DFT results

With r2SCAN+rVV10, we obtain for Rb₂PdTe₂ [Immm] a cell volume (Z = 2) of 345.6 Å³.

Calculations on MgScGaO₄ [Imma] with PBEsol yield a cell volume (Z = 4) of 313.0 Å³ and a volume per atom of 11.18 Å³.

Calculations on InAl2PAs2 [Immm] with PET-OMat-S (machine-learned potential) yield a unit cell volume (12 atoms) of 233.4 Å³.

Calculations on ZrMo2S8 [P-3m1] with r2SCAN+D3(BJ) yield a volume of the conventional unit cell of 276.3 Å³ and a number of formula units Z of 1.

With MS-B86bl, we obtain for Nb₂Pd [P4/nmm] a unit cell volume (Z = 2) of 101.2 Å³ and a volume per atom of 16.86 Å³.

With LDA, we obtain for Ti4ZnSnN2 [P-6m2] a cell volume (Z = 1) of 104.3 Å³ and a volume per atom of 13.04 Å³.

With PBEsol, we obtain for Ta3CN2 [Amm2] a unit-cell volume (Z = 2) of 137.8 Å³.

With PBEsol, we obtain for Y₃ScGe₄ [Cm] a unit cell volume of 339.5 Å³, a number of atoms in the cell of 16 and a volume per atom of 21.22 Å³.

Calculations on bcc tin with mBEEF yield a cell volume V of 51.65 Å³ and a number of atoms in the cell of 2.

With MACE-MPA-0 (machine-learned potential), we obtain for YSc₃O₆ [Pmn2₁] a volume of the conventional unit cell of 231.0 Å³ and a number of atoms in the cell of 20.

Calculations on Sc₂InSe [R3m] with PBEsol yield a unit cell volume (hexagonal axes) of 262.3 Å³, a number of formula units Z of 3 and a volume per atom of 21.86 Å³.

With LDA, we obtain for InGa₂SbN₄ [R3m] a unit cell volume (hexagonal axes) of 328.6 Å³ and a number of formula units Z of 3.

Calculations on NaRhUS₃ [Cmcm] with r2SCAN yield a unit cell volume (Z = 4) of 502.3 Å³.

With rigid-ion Morse (force field), we obtain for SnGe3O8 [Immm] a volume of the unit cell (24 atoms) of 240.9 Å³.

With r2SCAN, we obtain for δ-Tm2S3 [P21/m] a cell volume of 682.5 Å³ and a number of formula units Z of 6.

Calculations on CaMgPH [P4/nmm] with PBEsol yield a cell volume V (8 atoms) of 134.8 Å³.